With r2SCAN+rVV10, we obtain for BiBa₂O₃I in P4/nmm, #129 a total magnetic moment of 0.00 μB/formula unit.
Calculations on CrTa₂S₆ in P3̄1m, #162 with MS0 yield a total magnetic moment of 2.00 μB/formula unit.
Calculations on IrSF in R3̄m, #166 with r2SCAN+rVV10 yield a total magnetic moment of 0.00 μB/formula unit.
With DFT-r2SCAN, we obtain for AuCuRb₂F₆ in I4/mmm, #139 a total magnetic moment of 0.00 μB/formula unit.
Calculations on Ta₂TiGe₂ in P4/mbm, #127 with DFT-r2SCAN yield a total magnetic moment of 0.00 μB/formula unit.
With DFT-r2SCAN, we obtain for γ-Y₂Si₂O₇ a total magnetic moment of 0.00 μB/formula unit.
Calculations on YNi5 in P6/mmm with DFT-r2SCAN yield a total magnetic moment of 1.73 μB/formula unit.
Calculations on NHCl₄ in P1̄, #2 with r2SCAN+D4 yield a total magnetic moment of 0.00 μB/formula unit.
With DFT-r2SCAN, we obtain for Mn2Fe3NiSi2 in P42/nnm (remark: the magnetic order is undecided) a total magnetic moment of 6.85 μB/formula unit.
Calculations on HgCl₂ in C2/m, #12 with r2SCAN+D4 yield a total magnetic moment of 0.00 μB/formula unit.
Calculations on V₂Ti₂S₇Se in Pm, #6 with optB88-vdW (remark: another spin order may be lower) yield a total magnetic moment of 1.35 μB/formula unit.
With DFT-HSE06, we obtain for orthorhombic TiLa₂O₅ a total magnetic moment of 0.00 μB/formula unit.
With DFT-r2SCAN, we obtain for LiNbO2 in P63/mmc a total magnetic moment of 0.00 μB/formula unit.
Calculations on AgAsF₆ in R3̄, #148 with r2SCAN+rVV10 yield a total magnetic moment of 0.00 μB/formula unit.
Calculations on CrTi₂Sr₄O₁₀ in I4/mmm, #139 with PBE+U (remark: another spin order may be lower) yield a total magnetic moment of 2.01 μB/formula unit.
With DFT-r2SCAN, we obtain for BeNiSi in F4̄3m, #216 a total magnetic moment of 0.00 μB/formula unit.